With GGA-PBE, we obtain for LuSc3O6 (C2/c) a formation enthalpy of -3.5 eV per atom.
Calculations on the (011) AcAlGe surface (Imma) with r²SCAN yield a surface energy σ of 0.9 J/m2.